Computed values

- B2Al2N3As (Pmm2): DFT-r2SCAN unit cell volume (8 atoms) 79.78 Å³
- BiSbTe3 (R3m): r2SCAN+D3(BJ) unit cell volume (hexagonal axes, 15 atoms) 507.3 Å³
- V2TiC3 (No. 71): DFT-PBEsol unit cell volume 109.1 Å³, number of atoms in the cell 12
- Ni2W2S3Se5 (P3m1): r2SCAN+rVV10 unit cell volume 227.9 Å³, number of atoms in the cell 12
- Ta4WGe3B (Cmcm): DFT-PBE unit cell volume (Z = 4) 551.2 Å³
- 2H-tin(IV) sulfide (No. 164): r2SCAN+D3(BJ) unit cell volume (3 atoms) 68.64 Å³, volume per atom 22.88 Å³
- AgLaMg4 (No. 123): DFT-PBEsol unit cell volume 137.7 Å³, number of formula units Z 1, volume per atom 22.95 Å³
- ilmenite NiTiO3 (No. 148): DFT-PBEsol (remark: not the ground state) unit cell volume (hexagonal axes) 293.7 Å³, number of atoms in the cell 30
- ZnMg2Si (No. 38): DFT-r2SCAN unit cell volume (8 atoms) 149.8 Å³, volume per atom 18.73 Å³
- Li2HfO3 (C2/m): r2SCAN+rVV10 unit cell volume 240.2 Å³, number of formula units Z 4
- Cs3Mo2Cl9 (R3m): DFT-PBE unit cell volume (hexagonal axes) 1331 Å³, number of formula units Z 3, volume per atom 31.70 Å³
- PbIrPAs (P3m1): WC unit cell volume 94.95 Å³, number of formula units Z 1
- Pb3SeTe2 (No. 139): WC unit cell volume (Z = 2) 379.9 Å³
- NiAs-type magnesium sulphide: PET-OMAD-S (machine-learned potential) unit cell volume (4 atoms) 70.00 Å³
- ZrGa6 (Fm-3m): DFT-PBEsol unit cell volume (28 atoms) 512.9 Å³
- C6N6O3 (P63/m): r2SCAN+D3(BJ) (remark: doubtful) unit cell volume (Z = 2) 386.8 Å³, volume per atom 12.89 Å³
- ZnCdSSe (No. 25): DFT-r2SCAN unit cell volume 95.26 Å³, number of formula units Z 1
- ZnAgAsO4 (No. 82): DFT-r2SCAN unit cell volume 203.9 Å³, number of atoms in the cell 14
- AsCu3 (No. 221): LDA+SOC unit cell volume 48.39 Å³, number of atoms in the cell 4, volume per atom 12.10 Å³
- BiNaSe2 (No. 166): DFT-r2SCAN unit cell volume (hexagonal axes) 322.0 Å³, number of atoms in the cell 12
- AuScC2 (No. 129): PET-OMat-S (machine-learned potential) unit cell volume (Z = 2) 107.4 Å³, volume per atom 13.42 Å³
- MoPbO5 (No. 15): r2SCAN+U unit cell volume (Z = 4) 490.3 Å³, volume per atom 17.51 Å³
- CdK2SiS4 (No. 121): HSEsol unit cell volume 374.9 Å³, number of formula units Z 2
- V8MgO9 (No. 12): DFT-r2SCAN unit cell volume (36 atoms) 353.9 Å³